First-principles data

Q: What does GGA-PBEsol give for NiCuAl (P3m1)?
A: The C13 is 97.02 GPa, the C33 is 306.6 GPa, the C44 is 59.02 GPa, the orientationally averaged unscreened plasma frequency is 5.949 eV, the ab-plane unscreened plasma frequency is 5.447 eV and the intraband plasma frequency ωp (E ∥ c) is 6.844 eV.

Q: What does GGA-PBEsol give for hexagonal Nb2TaCN2 (#187) (remark: without LO-TO splitting)?
A: The ω_max(Γ) is 675 cm-1.

Task: estimate the SCAN result for trigonal GeSi4C4Sn (#156) (+2% biaxial strain parallel to (10-10)).
Answer: D(E) averaged from about 0.2 eV below to about 0.2 eV above EF 0.117 states/eV per atom

Task: estimate the PBE with saddles result for 2 nm of TiN with Σ5(210) boundaries lined with O.
Answer: log10 TTF (hours) -0.35, dissolution energy of Cu 0.380 eV, energy barrier for Cu migration 0.887 eV and excess energy per unit grain boundary area 1.48 J/m2

Q: What does HSE06@PBE give for cubic AlTlO2 (#227)?
A: The calculated smallest direct gap is 3.806 eV.

Q: What does r2SCAN, averaged at 300 K give for orthorhombic ZnHgI4 (#50)?
A: The average hole effective mass is 1.23 m_0.

Q: What does r2SCAN+rVV10, with faces that a learned potential relaxed and DFT didn't give for trigonal Cd (#164) (face: (0 0 1))?
A: The E_form of a 5 nm particle from MLFF-relaxed slabs not re-relaxed in DFT is 0.114 eV per atom.

Task: estimate the r2SCAN+U+rVV10 result for monoclinic VO3H3 (#9).
Answer: cell volume per atom 7.4 Å³ per atom

Q: What does r2SCAN+rVV10 give for trigonal Cd3Mg2S5 (#156)?
A: The theoretical density is 3.78 g/cm^3 and the cohesive energy (E_coh) is 3.42 eV per atom.

Q: What does r²SCAN give for tetragonal Fe4YB4 (#137) (remark: the magnetic order is undecided)?
A: The highest magnetic moment on any atom is 1.77 μB, the μ_0M_s is 0.04 T, the absolute DOS spin polarization at EF is 12 % and the E(lowest non-FM order) − E(FM) is -46 meV per magnetic atom.

Q: What does GGA-PBE give for rock salt BP (remark: doubtful: it includes the strain energy of another functional's geometry)?
A: The formation energy from the elements is 0.64 eV per atom.
When BP (cubic, F-43m) is measured, the formation enthalpy is -115.5 kJ/mol (298 K).

Q: What does GGA-PBE give for rhombohedral CrAlO3 (#161)?
A: The calculated E_gap is 1.85 eV.

Task: estimate the PBE force theorem, Monte Carlo result for layered perovskite NiK2F4 (transition: Néel).
Answer: Néel temperature T_N from force-theorem exchange parameters 234 K
When it is measured, the Néel temperature is 98.7 K (specific heat).

Task: estimate the r²SCAN result for trigonal Sn3Pd2Sc3Li3 (#156).
Answer: formation energy from the elements -0.70 eV per atom

Q: What does HSEsol give for tetragonal TiNa2N2 (#122)?
A: The calculated direct gap Eg^dir is 3.21 eV, the theoretical density is 3.09 g/cm^3 and the decomposition energy (negative if stable) is 50 meV atom⁻¹.

Task: estimate the EAM (force field) result for TiAgAl (I4mm) (remark: doubtful: it relaxed to a cell whose proportions differ from the given one's by over 8%; without LO-TO splitting).
Answer: ω_max(Γ) 237 cm-1

Q: What does WC give for hcp La (#194) (pressure: 2 GPa)?
A: The D(E) averaged from about 0.2 eV below to about 0.2 eV above EF is 1.621 states/eV per atom.

Task: estimate the PET-OMAD-S (machine-learned potential) result for B2 PdCa.
Answer: bulk elastic modulus 60 GPa

Task: estimate the r²SCAN result for RaGe3 (P63/mmc).
Answer: theoretical density 6.65 g/cm^3, decomposition energy (negative if stable) 97 meV atom⁻¹, cohesive energy (E_coh) 3.59 eV per atom and D(EF) 0.28 per eV per atom

Task: estimate the HSE result for tetragonal Mg2K3F7 (#139).
Answer: calculated direct gap Eg^dir 9.20 eV

Q: What does GGA-PBE give for hexagonal GaLiSb (#194) (remark: doubtful: it includes the strain energy of another functional's geometry)?
A: The formation energy from the elements is -0.25 eV per atom.

Task: estimate the GGA-PBEsol result for NbRuGa2 (I-4m2) (on the lattice of NbRuAl2).
Answer: lowest zone-center optical phonon frequency (negative if imaginary) 103.7 cm-1

Q: What does GGA-PBEsol give for trigonal ZrHf2C2N (#164)?
A: The cell volume per atom is 12.2 Å³ per atom.

Task: estimate the r²SCAN result for double perovskite WCdSr2O6 (#14).
Answer: magnetic moment 0.00 μB/atom

Task: estimate the r2SCAN+D3 result for monoclinic NbBiO4 (#9).
Answer: formation energy from the elements -2.31 eV per atom

Q: What does r²SCAN give for orthorhombic TaScO4 (#30) (without spin polarization)?
A: The theoretical density is 6.89 g/cm^3 and the cohesive energy (E_coh) is 7.33 eV per atom.

Task: estimate the LDA result for rhombohedral GaInSeTe (#160) (-3% biaxial strain parallel to (0001)).
Answer: lowest zone-center optical phonon frequency (negative if imaginary) 41.72 cm-1

Q: What does r²SCAN give for cubic Cd3SrO4 (#221)?
A: The formation energy from the elements is -1.66 eV per atom.

Task: estimate the PBEsol+DMFT at 1200 K with a fixed double counting result for Cu3Au-type Ni3Mn (double counting: fixed, kelvin: 1200).
Answer: DMFT magnetic-ion character of the band-edge states (lesser of the two edge values, 0 if there is no gap or a broad band defines it) 0.0 %

Q: What does r²SCAN give for orthorhombic ThCuNaTeS2 (#63)?
A: The magnetic moment is 0.00 μB/atom.

Q: What does CHGNet 0.3.0 (machine-learned potential) give for cubic TiCl2 (#225)?
A: The lowest zone-center optical phonon frequency (negative if imaginary) is -172.6 cm-1.

Task: estimate the r²SCAN result for monoclinic Pt3IrHf4Si4 (#6) (without spin polarization).
Answer: cell volume per atom 15.9 Å³ per atom